DFT results

tetragonal YSnSb2 in P4/mmm by AM05 (remark: doubtful: the cell and its end members may not have kept one structure) → mixing enthalpy with respect to Fm-3m SnSb and Fm-3m YSb 116.1 meV/atom